Crystal & Symmetry & Theory & Result \\
\hline
TiFeO3 & Amm2 & r²SCAN & cell volume V (Z = 2) 116.8 Å³ \\
As$_2$SiTeO$_8$ & Pm & rev-vdW-DF2 & unit-cell volume 177.3 Å³; number of atoms in the cell 12 \\
lacunar spinel AlV$_4$S$_8$ & F$\bar{4}$3m & vdW-DF2 & unit cell volume 991.1 Å³; number of atoms in the cell 52; volume per atom 19.06 Å³ \\
NaYbP$_2$S$_6$ & P$\bar{1}$ & PBE0 & volume of the conventional unit cell 451.0 Å³; number of atoms in the cell 20; volume per atom 22.55 Å³ \\